Computed values

r2SCAN meta-GGA run on CrRu2Ir (No. 123) finished: interband ε2 (3 eV) = 30, interband ε2 (5 eV) = 6.5
HSE12s run on SrSiNb2O8 (No. 12) finished: theoretical smallest direct gap = 6.397 eV, hole mass (harmonic mean over directions) = 1.428 m_e, shear modulus (Hill average) = 36.33 GPa, Young's modulus (Hill average) = 91.43 GPa, Poisson's ratio (Hill average) = 0.258, longitudinal speed of sound in a polycrystal = 5.193 km/s
r2SCAN meta-GGA run on TiW3 (No. 225) finished: density = 15.77 g/cm³, energy above competing phases = 35 meV/atom, cohesive energy = 7.19 eV/atom, states at Fermi level = 0.78 per eV per atom
r2SCAN meta-GGA run on Pb2B2O5 (No. 1) finished: bulk modulus = 51 GPa